First-principles data

beta-Si3N4, oxygen-phosphorus pair (O_N–P_Si) | r²SCAN (remark: the host may rearrange around O_N(-1)) | binding energy (positive if they attract) (O_N(-1) + P_Si(+1) → O_N–P_Si(0)) 3.05 eV | binding energy (positive if they attract) (O_N(-1) + P_Si(-1) → O_N–P_Si(-2)) 2.00 eV
TbO(OH) [P2_1/m], (1 0 -1)-oriented surface, terminated by H over O | r²SCAN | outer atoms move out from slab middle (H) 0.07 Å
LiInSe2 [Pna2_1], lithium antisite on the indium site | r2SCAN+rVV10 with HSE06 band edges | transition level above valence band (-1/-2) 1.44 eV | transition level below conduction band (-1/-2) 1.22 eV
Cs2LiHfSb2 [Ibam] | r2SCAN+rVV10 | electrons per atom (filled shells, Cs 5p) 5.9 | band centre from the valence band top (filled shells, Cs 5p) -10.43 eV | electrons per atom (filled shells, Hf 5d) 2.9 | band centre from the valence band top (filled shells, Hf 5d) -1.94 eV | electrons per atom (filled shells, Sb 5s) 1.6 | band centre from the valence band top (filled shells, Sb 5s) -9.08 eV
Hg2STe [I-42d] | r2SCAN50 | volume 29.3 Å³/atom
AcSbOS2 [P4/nmm], 121Sb Mössbauer spectrum | r2SCAN+rVV10 | isomer shift against InSb (Sb) -6.20 mm/s | quadrupole coupling (Sb) 12.43 mm/s | field gradient Vzz (Sb) -28.4 ×10²¹ V/m² | field gradient's asymmetry (Sb) 0.00
Nb4Ga2N [Pbam] | r²SCAN | mean Bader charge (Nb) 0.78 e | mean Bader charge (Ga) -0.69 e | mean Bader charge (N) -1.76 e
C8H6CdCl2N4 [Cmcm] | r2SCAN+rVV10 | field gradient Vzz (Cd) -5.59 ×10²¹ V/m² | field gradient's asymmetry (Cd) 0.07 | field gradient Vzz (Cl) -7.29 ×10²¹ V/m² | field gradient's asymmetry (Cl) 0.25 | quadrupole coupling size (Cl) 14.4 MHz | highest NQR line (Cl) 7.27 MHz